Computed values

* Pb5Te2 [#166]: r2SCAN, for the best-conducting or the mean polarisation (remark: above a zero of ε1 at 0.23 eV that is too damped to count) lowest plasmon energy ħω_p (highest-conductivity or averaged polarization) 13.30 eV
* ThGeTe [#139]: r2SCAN+rVV10, for the best-conducting or the mean polarisation lowest plasmon energy ħω_p (highest-conductivity or averaged polarization) 1.22 eV
* TaAu4 [#139]: r2SCAN, for the best-conducting or the mean polarisation (remark: above a zero of ε1 at 2.67 eV that is too damped to count) lowest plasmon energy ħω_p (highest-conductivity or averaged polarization) 11.56 eV
* Sc2CoGe2 [C2/m]: r2SCAN, for the best-conducting or the mean polarisation (remark: above a zero of ε1 at 0.34 eV that is too damped to count) lowest plasmon energy ħω_p (highest-conductivity or averaged polarization) 16.81 eV
* LiMg3Pd3GeSb2 [#44]: r2SCAN+rVV10, for the best-conducting or the mean polarisation lowest plasmon energy ħω_p (highest-conductivity or averaged polarization) 2.06 eV
* La2C3 [I-43d]: r2SCAN, for the best-conducting or the mean polarisation (remark: above a zero of ε1 at 2.11 eV that is too damped to count) lowest plasmon energy ħω_p (highest-conductivity or averaged polarization) 12.84 eV